Computed values

With HSE06, we obtain for a 2D sheet of Zn₂PI (remark: doubtful) an ionization potential of 4.90 eV.
Calculations on the (100) surface of rutile GeO₂ (8.9 Å thick film) with PBE yield a surface ionization potential of 8.38 eV.
Calculations on the (11-20) surface of Y2ScInN4 (R-3m) (6.8 Å film) with PBE yield a surface ionization potential of 3.59 eV.
Calculations on a 2D sheet of BiSbTe₃ (R3m, No. 160) (2-layer slab) with PBE+D3(BJ) (remark: doubtful) yield a surface ionization potential of 4.86 eV.